DFT results

Calculations on Sr2PdSn2O8 (space group C2/m) (at 600 K) with r²SCAN yield a frequency below which heat is carried (50%) of 57 cm-1 and a frequency below which heat is carried (90%) of 149 cm-1.

With r²SCAN+U, we obtain for a random alloy of LaV0.875Ti0.125O3 (space group Pnma) a mean nearest neighbour distances (V–O) of 2.02 Å and a mean nearest neighbour distances (Ti–O) of 1.96 Å.

With r²SCAN with spin–orbit coupling, we obtain for holes in cubic SZO (space group Pm-3m, no. 221) a Seebeck coefficient at 300 K (doping 1e+18 per cm³) of 729 μV/K, a Seebeck coefficient at 300 K (doping 1e+19 per cm³) of 531 μV/K, a Seebeck coefficient at 300 K (doping 1e+20 per cm³) of 335 μV/K and a Seebeck coefficient at 300 K (doping 1e+21 per cm³) of 153 μV/K.

With r²SCAN+U, we obtain for MgV3(SO4)6 (space group P1) an energy of formation of -1.89 eV per atom.

With r²SCAN, we obtain for NbMnRhGa (space group F-43m, no. 216) a mean Bader basin volume (Nb) of 14.1 Å³, a mean Bader basin volume (Mn) of 12.4 Å³, a mean Bader basin volume (Rh) of 18.5 Å³ and a mean Bader basin volume (Ga) of 14.2 Å³.

Calculations on the (010) surface of Hg3SSe2 (space group Cc) (12.8 Å film) with HSE06 yield a calculated smallest direct gap of 0.989 eV.

With GGA-PBEsol, we obtain for the (110) surface plane of Ti3WRu2 (space group P4/mmm, no. 123) (slab thickness = 8.7 Å) a surface energy of 2.87 J/m².

With r²SCAN, we obtain for MgIn2Ga6 (space group P6/mmm, no. 191) a mean Bader charge (Mg) of 1.49 e, a mean Bader charge (In) of 0.12 e and a mean Bader charge (Ga) of -0.28 e.